Computed values

crystal  space group  method  result
GaZn2Rh4Si  P4/mmm  DFT-r2SCAN  volume of the conventional unit cell 104.3 Å³; number of formula units Z 1
Hg2Mg5La  Immm  DFT-r2SCAN  unit cell volume (Z = 2) 387.2 Å³
InRuMn2N  P4/mmm  DFT-PBEsol  unit cell volume 60.12 Å³; number of atoms in the cell 5
Cd2KCsSPo2  Cm  r2SCAN+rVV10  volume of the conventional unit cell 505.8 Å³; number of atoms in the cell 14
Sb  P63/mmc  MACE-MPA-0 (machine-learned potential)  cell volume V (2 atoms) 54.39 Å³
Cu4Hf3SiGe  P-6  DFT-r2SCAN  volume of the conventional unit cell 136.1 Å³; number of atoms in the cell 9
NpLi4O5  I4/m  r2SCAN+U  volume of the unit cell 195.8 Å³; number of formula units Z 2
VInO4  I41/a  PW91  unit cell volume 275.3 Å³; number of formula units Z 4
Mn2InTiTe5  P3  r2SCAN+rVV10  cell volume V (72 atoms) 2256 Å³
AuNi2La2  Cmmm  MACE-MPA-0 (machine-learned potential)  cell volume V 219.2 Å³; number of atoms in the cell 10
Sc5GeTe4  R-3m  r2SCAN+rVV10  cell volume (hexagonal axes, 30 atoms) 730.5 Å³
K5TeCl3  P-62m  PET-OMAD-S (machine-learned potential)  unit cell volume (Z = 1) 409.5 Å³